[r2SCAN] monoclinic Rb2Mg3F8 (rubidium magnesium fluoride) (C2/m): m*_DOS (electrons) = 0.58 m_0, effective DOS N_c (T = 300 K) = 1.1e+19 per cm³, CB1–CB2 separation = 2.42 eV, valence-band hole effective mass = 19 m_0, valence-band density-of-states effective mass = 20 m_0, effective valence band density of states (300 K) = 2.3e+21 per cm³
[r2SCAN] hexagonal YScO3 (yttrium scandium oxide) (P63/mmc): m_h* (ab plane) = 1.7 m_0, hole mass parallel to the c-axis = 1.1 m_0
[r2SCAN] monoclinic SrMgB2O5(100) surface (P21/c), O-terminated, with O and SrB beneath: surface energy γ = 0.60 J/m^2
[HSE06] ScZrSe3 (P-6c2): calculated bandgap = 0.00 eV
[HSE06] orthorhombic Ge2Sn4SiC (Amm2), +1.6% uniaxial strain along [100], other dimensions held: density of states within about 0.2 eV of the Fermi energy = 0.112 states/eV per atom, strain energy E_s = 1.983 meV atom⁻¹, axial stress under uniaxial loading (tensile positive) = 1.595 GPa
[r2SCAN] monoclinic Bi3OsO7 (bismuth osmium oxide) (P21): absolute local spin moment on Os including SOC = 1.07 Bohr magnetons
[r2SCAN+rVV10] monoclinic Ba2SiSe2S2 (P21/m): u_rms(Ba) along a at 298 K = 0.125 Å, Ba rms displacement from equilibrium along b, ⟨u_b²⟩^(1/2), at 298 K = 0.146 Å, rms displacement of Ba along c at 298 K = 0.105 Å, u_rms(Si) along a at 298 K = 0.105 Å, Si rms displacement from equilibrium along b, ⟨u_b²⟩^(1/2), at 298 K = 0.116 Å, rms displacement of Si along c at 298 K = 0.097 Å
[r2SCAN+rVV10] Ti3Al(20-21) [P63/mmc] deposited on AlInAs2(100) [P-4m2] [zincblende (110)]: shortest distance across the interface = 2.50 Å, interfacial dipole shift = -0.20 eV
[r2SCAN+rVV10] tetragonal CdIn2Se4 (cadmium indium selenide) (I-42m), at 300 K: a-axis lattice thermal conductivity of a single 100 nm grain = 3.1 W/mK, phonon thermal conductivity in the b direction inside one 100 nm grain = 3.1 W/mK, c-axis κ_ph within one 100 nm crystallite = 1.8 W/mK
[PBEsol] orthorhombic Cu2SiO3 (Imm2): wavenumber of the lowest-lying optical phonon at the Brillouin zone centre (negative if imaginary) = -88.60 cm^-1
[PBEsol] monoclinic TaSi2 (tantalum silicide) (C2/m), -1% uniaxial strain along [001]: density of states within about 0.2 eV of the Fermi energy = 0.544 states/eV per atom, strain energy E_s = 1.288 meV atom⁻¹, axial stress under uniaxial loading (tensile positive) = -2.500 GPa
[r2SCAN+rVV10 with HSE06 band edges] rhombohedral Cs2LiScCl6 (cesium lithium scandium chloride) (R-3m), Mg_{Li} defect (remark: further charges may be stable): E_ZPL (hole capture, initial charge 0) = 4.17 eV, lattice reorganization energy λ (h⁺ capture, initial q = 0) = 0.82 eV, average phonon energy for hole capture in charge state 0 = 34 meV, lower bound on the HR factor for hole capture at charge 0 = 24.6, classical hole capture barrier (q = 0) = 3.40 eV, photoluminescence peak energy for radiative recombination of a valence-band hole with the defect in charge state 0 = 3.35 eV
[r2SCAN] cubic intermetallic CaAu2In (Fm-3m): optical reflectivity R at 450 nm = 79 %, optical reflectivity R at 550 nm = 85 %, optical reflectivity R at 633 nm = 88 %, optical reflectivity R at 650 nm = 88 %
[r2SCAN] B31 NiSi, V_{Si}^{0} defect, Si-rich: energy of formation = 1.69 eV
[r2SCAN+rVV10] monoclinic Fr4CmO4 (C2/m): energy above the convex hull = 0.0 meV atom⁻¹, crystal density = 8.60 g/cm³, total magnetic moment = 0.00 μB per formula unit, energy of formation including the spin-orbit interaction = -1.877 eV per atom
[r2SCAN] tetragonal Ca2IrPd3As4 (calcium iridium palladium arsenide) (P-4m2): number of electrons in occupied 4p states per As atom = 3.7, barycentre of the filled part of the As 4p band referenced to the Fermi energy = -4.14 eV